Simulation summary

When skutterudite CoAs3 in Im-3 is calculated with DFT-r2SCAN, the C11 is 271 GPa, the C12 is 50.3 GPa and the C44 is 89.2 GPa.

When Nd₄Cu₂O₇ in C2/m is calculated with DFT-r2SCAN, the C46 is -12.8 GPa.

We ran DFT-r2SCAN on AgRhSnS₄ in Imma and found that its C11 is 135 GPa, its C12 is 54.2 GPa, its C13 is 68.7 GPa, its C22 is 142 GPa, its C23 is 71.7 GPa and its C33 is 119 GPa.

We ran DFT-r2SCAN on SrMg2PtZn in I4mm and found that its C11 is 71.9 GPa, its C12 is 35.4 GPa, its C13 is 40.9 GPa, its C33 is 84.0 GPa, its C44 is 25.4 GPa and its C66 is 28.4 GPa.

When GaTe in C2/m is calculated with r²SCAN+rVV10, the C44 is 5.0 GPa, the C55 is 14.9 GPa, the C66 is 7.8 GPa, the C15 is 3.3 GPa, the C25 is 1.1 GPa and the C35 is -2.4 GPa.

When Sm₂Co(SO₄)₂(TeO₃)₂ in P1̄ is calculated with r²SCAN+U, the C44 is 36.3 GPa, the C55 is 34.6 GPa, the C66 is 22.2 GPa, the C14 is 9.2 GPa, the C15 is -16.0 GPa and the C16 is 18.1 GPa.

We ran DFT-r2SCAN on TiNb₂V₂B₆ in Cmmm and found that its C44 is 224 GPa, its C55 is 262 GPa and its C66 is 218 GPa.

When CaAgF₆ in P1̄ is calculated with DFT-r2SCAN, the C11 is 81.5 GPa, the C12 is 15.2 GPa, the C13 is 32.8 GPa, the C22 is 61.9 GPa, the C23 is 48.3 GPa and the C33 is 81.7 GPa.